Calculated properties

## zinc manganese gallium selenide (ZnMnGa₄Se₈) (C2, #5)
HSE06 results
theoretical smallest direct band-gap energy Eg,dir: 2.59 eV

## film of KBiS₂(101̄4) on SrS(100)
r2SCAN+rVV10 results
interfacial work of separation: 0.872 J/m2
shortest nearest-neighbour distance across the interface: 2.91 Å
interfacial dipole energy: 0.429 eV

## Al₂BeSiN₄ (I4̄2m, #121), Mg(Al) center
r2SCAN with HSE06 band edges results
remark: further charges may be stable
300 K emission peak width (FWHM) for capture of a CBM electron by the 0 charge state: 0.60 eV

## Ni12GeSb3 (P4/mmm)
r2SCAN results
imaginary part of the interband dielectric function at 0.5 eV: 27
imaginary part of the interband dielectric function at 0.75 eV: 22
imaginary part of the interband dielectric function at 1 eV: 46
imaginary part of the interband dielectric function at 1.25 eV: 53
imaginary part of the interband dielectric function at 1.5 eV: 46
imaginary part of the interband dielectric function at 2 eV: 20